Simulation summary

formula, space group, case, theory, result
monoclinic TiGeTe6, C2/m, -, r2SCAN+rVV10, entropy of lattice vibrations at 50 K 60.0 J/(mol K); entropy of lattice vibrations at 100 K 146.4 J/(mol K); entropy of lattice vibrations at 200 K 264.8 J/(mol K); entropy of lattice vibrations at 298 K 340.0 J/(mol K); entropy of lattice vibrations at 600 K 476.8 J/(mol K); entropy of lattice vibrations at 1000 K 578.4 J/(mol K)
V6PtSn, Pm-3, -, r2SCAN, energy above the hull (EAH) 65 meV per atom; cohesive energy of the solid 4.89 eV atom⁻¹; Fermi-level density of states 1.03 per eV per atom; unrenormalised electronic heat capacity coefficient 19.36 mJ/(mol K²); crystal density 8.81 g/cm³; ΔH_f (incl. SOC) -0.276 eV atom⁻¹
β-AuTi3, Pm-3n, -, PBEsol+DMFT, Sommerfeld coefficient 10.668 mJ/(mol K²)
orthorhombic Sn3PbPo4, Cmmm, -, r2SCAN+rVV10, energy above the hull (EAH) 8 meV per atom; cohesive energy of the solid 3.10 eV atom⁻¹; Fermi-level density of states 0.007 per eV per atom; unrenormalised electronic heat capacity coefficient 0.128 mJ/(mol K²); crystal density 8.43 g/cm³; ΔH_f (incl. SOC) -0.102 eV atom⁻¹
cubic Sm3RbF10, Fm-3m, -, r2SCAN, entropy of lattice vibrations at 50 K 36 J/(mol K); entropy of lattice vibrations at 100 K 116 J/(mol K); entropy of lattice vibrations at 200 K 270 J/(mol K); entropy of lattice vibrations at 298 K 386 J/(mol K); entropy of lattice vibrations at 600 K 615 J/(mol K); entropy of lattice vibrations at 1000 K 790 J/(mol K)
rhombohedral CrMo2VO6, R3, at 6 GPa, PBEsol+DMFT, Sommerfeld coefficient 14.17 mJ/(mol K²)
monoclinic In3MnMg2S8, C2/m, -, r2SCAN, energy above the hull (EAH) 32 meV per atom; cohesive energy of the solid 3.71 eV atom⁻¹; Fermi-level density of states 0.03 per eV per atom; unrenormalised electronic heat capacity coefficient 0.8 mJ/(mol K²); crystal density 3.83 g/cm³
cubic Fe4MoHf, F-43m, -, r2SCAN, energy above the hull (EAH) 114 meV per atom; cohesive energy of the solid 5.13 eV atom⁻¹; Fermi-level density of states 0.82 per eV per atom; unrenormalised electronic heat capacity coefficient 11.64 mJ/(mol K²); crystal density 9.99 g/cm³; ΔH_f (incl. SOC) -0.020 eV atom⁻¹
MgCd2C3N6, C2/m, -, r2SCAN, mean linear expansion coefficient α at 300 K 10.06 ppm/K; macroscopic Grüneisen parameter at 300 K 1.242; C_p(300 K) 205.3 J/(mol K); entropy at 298.15 K 222.1 J/(mol K)
rhombohedral Nb6MnK2Cl18, R-3, -, r2SCAN+U, constant-volume heat capacity at 50 K 176 J/(mol K); constant-volume heat capacity at 100 K 389 J/(mol K); constant-volume heat capacity at 200 K 567 J/(mol K); constant-volume heat capacity at 298 K 621 J/(mol K); constant-volume heat capacity at 600 K 659 J/(mol K); constant-volume heat capacity at 1000 K 670 J/(mol K)
double perovskite FeMn2SbO6, -, -, r2SCAN+U, constant-volume heat capacity at 50 K 28 J/(mol K); constant-volume heat capacity at 100 K 81 J/(mol K); constant-volume heat capacity at 200 K 157 J/(mol K); constant-volume heat capacity at 298 K 195 J/(mol K); constant-volume heat capacity at 600 K 233 J/(mol K); constant-volume heat capacity at 1000 K 243 J/(mol K)
cubic Cu6MgCa12, Im-3, -, r2SCAN, energy above the hull (EAH) 38 meV per atom; cohesive energy of the solid 2.69 eV atom⁻¹; Fermi-level density of states 0.68 per eV per atom; unrenormalised electronic heat capacity coefficient 30.6 mJ/(mol K²); crystal density 2.61 g/cm³